DFT results

Compound & Space group & Case & Method & Remark & Result \\
\hline
amorphous In57Ga33Si10 oxide & - & - & r²SCAN+rVV10 & a learned potential made the glass; this method failed its lab check; its conductivities tend to be low & AF thermal conductivity at 600 K 0.813 W/mK \\
Gd3Y13O24 & P1 & - & r2SCAN meta-GGA & - & stiffness coefficient c$_{11}$ 241 GPa; stiffness coefficient c$_{12}$ 99.7 GPa; stiffness coefficient c$_{13}$ 99.8 GPa; stiffness coefficient c$_{22}$ 238 GPa; stiffness coefficient c$_{23}$ 105 GPa; stiffness coefficient c$_{33}$ 238 GPa \\
monoclinic ScZrTi$_{2}$N$_{4}$ & P2/m & - & r2SCAN meta-GGA & - & colour parameter L* 79; CIE a* 8; b* (CIELAB color) 55; CIELAB chroma C* 55 \\
monoclinic BaIn$_{2}$P$_{2}$ & P2$_{1}$/m & - & r²SCAN+rVV10 & - & theoretical density 5.23 g/cm^3; energy relative to competing phases -15 meV per atom; cohesive energy per atom 3.69 eV atom⁻¹ \\
Ti2AuGa & P4/mmm & - & r2SCAN meta-GGA & - & theoretical density 9.25 g/cm^3 \\
film of Ti on SiGe(110) & - & - & r2SCAN meta-GGA & - & areal energy density of the interface -1.18 J/m^2 \\
tetragonal Pd$_{5}$PbSb & P4/mmm & - & r2SCAN meta-GGA & - & average volume per atom 17.9 A^3/atom \\
C16H4F6P2Se2 & P-1 & at 3 GPa & HSE06+D3 & - & computed lowest direct band-gap energy E$_{dir}$ 1.962 eV \\
amorphous B68N32 at 3.021 g/cm³ & - & - & r²SCAN+rVV10 & a learned potential made the glass & phonon heat capacity C$_{v}$(500 K) in the harmonic approximation 1.43 kJ/(kg K); phonon heat capacity C$_{v}$(600 K) in the harmonic approximation 1.59 kJ/(kg K) \\
orthorhombic Ca$_{2}$Fe$_{2}$O$_{5}$ (dicalcium ferrite) & Pnma & neutral missing O atom, O-rich growth conditions, 4c site at fractional coordinates (0.4, 0.25, 0.87) & r²SCAN+U & - & ΔM$_{tot}$ 0.0 μB \\
tetragonal Sr$_{2}$ZnMoO$_{6}$ & - & Zn-on-Sr antisite defect & r²SCAN with HSE06 band edges & - & E(2+/3+) - E$_{VBM}$ 0.96 eV; E$_{CBM}$ - E(2+/3+) 2.69 eV; E(0/2+) - E$_{VBM}$ 1.13 eV; E$_{CBM}$ - E(0/2+) 2.51 eV \\
hexagonal Zr$_{3}$RuAl$_{3}$Si$_{2}$ & P$\bar{6}$2m & - & r2SCAN meta-GGA & - & mean imaginary part of the interband dielectric function from 800 to 2500 nm 31 \\
monoclinic CmB$_{3}$O$_{6}$ & C2/c & - & r2SCAN meta-GGA & - & ⟨V$_{Bader}$⟩(Cm) 16.2 Å3; average Bader volume per B atom 1.4 Å3; average Bader volume per O atom 13.4 Å3 \\
cubic CdS(100) on Ba$_{2}$OTe(001) & - & - & r²SCAN+rVV10 with HSE06 band edges & - & valence-band edge of CdS above that of Ba$_{2}$OTe -0.430 eV; conduction-band edge of CdS above that of Ba$_{2}$OTe -0.736 eV \\
orthorhombic MgPtSn & Pnma & - & r2SCAN meta-GGA & - & average volume per atom 19.6 A^3/atom \\
monoclinic SnB$_{2}$S$_{4}$ & P2$_{1}$/c & - & r2SCAN meta-GGA & - & shortest B–S bond length 1.91 angstrom; shortest Sn–S bond length 2.70 angstrom \\
tetragonal YRhGa$_{6}$ & P4/mmm & - & r2SCAN meta-GGA & - & intensity reflection coefficient at 450 nm 57 %; intensity reflection coefficient at 550 nm 60 %; intensity reflection coefficient at 633 nm 58 %; intensity reflection coefficient at 650 nm 58 % \\
goosecreekite (CaAl$_{2}$Si$_{6}$O$_{16}$·5H$_{2}$O) & - & - & r2SCAN meta-GGA & - & Pugh's ductility index (B/G) 1.65; longitudinal sound velocity 6.55 km/s; S-wave velocity V$_{S}$ 3.79 km/s; v$_{m}$ 4.21 km/s; characteristic Debye temperature Θ 558 K; minimum lattice thermal conductivity 1.6 W/mK \\
BaLa2Ti3O10 & P21/m & - & r2SCAN meta-GGA & - & shortest Ti–O bond length 1.75 angstrom; shortest La–O bond length 2.42 angstrom; shortest Ba–O bond length 2.68 angstrom \\
tetragonal CuCrTeO$_{6}$ & P4$_{2}$nm & - & r²SCAN+U & - & average Bader volume per Cu atom 7.8 Å3; average Bader volume per Cr atom 7.4 Å3; average Bader volume per Te atom 8.5 Å3; average Bader volume per O atom 11.5 Å3 \\
orthorhombic La$_{2}$AuSe & Cmcm & - & r²SCAN+rVV10 & - & average QTAIM charge of La 1.52 e; average QTAIM charge of Au -1.53 e; average QTAIM charge of Se -1.51 e \\
PbCuPuS3 & P21/m & - & r2SCAN meta-GGA & - & heat of formation -1.19 eV atom⁻¹ \\
tetragonal ordered Mg$_{0.5}$Cd$_{0.5}$SnP$_{2}$ & I$\bar{4}$ & - & r²SCAN and r²SCAN+rVV10 & - & refractive index n$_{⊥}$ for polarisation normal to c 3.012; n$_{c}$ 3.067 \\
orthorhombic Ti$_{3}$NbZn$_{2}$ & Cmmm & - & r2SCAN meta-GGA & - & titanium 3d density of states at the Fermi energy per eV per titanium atom 1.25; niobium 4d density of states at the Fermi energy per eV per niobium atom 0.86; zinc 3d density of states at the Fermi energy per eV per zinc atom 0.023 \\